{"formula": "Sr2TiSiO6", "sg": "P21", "xc": "DFT-r2SCAN", "total magnetic moment [μB per formula unit]": 0.00}
{"formula": "Mg2NiO3", "sg": "P63/mmc", "xc": "r²SCAN+U", "remark": "the magnetic order is undecided", "magnetic moment [μB per formula unit]": 2.00}
{"formula": "chalcopyrite CdSiAs2", "sg": "I-42d, tetragonal", "xc": "DFT-HSE06", "net magnetisation [μB per formula unit]": 0.00}
{"formula": "Mn3Fe(PO4)4", "sg": "Cm, monoclinic", "xc": "r²SCAN+U", "net moment per formula unit [μB]": 0.00}
{"formula": "CaTiN2", "sg": "Cmc21", "xc": "DFT-r2SCAN", "total spin moment per formula unit [μB]": 0.00}
{"formula": "SiB3N4", "sg": "R-3m, rhombohedral", "xc": "DFT-r2SCAN", "total spin moment [μB per formula unit]": 0.00}
{"formula": "InAl4Se7 (indium aluminum selenide)", "sg": "Pmn21, orthorhombic", "xc": "r²SCAN+rVV10", "magnetic moment [μB per formula unit]": 0.00}
{"formula": "ZnPt(CN)4", "sg": "Pccm", "xc": "DFT-r2SCAN", "magnetic moment [μB/formula unit]": 0.00}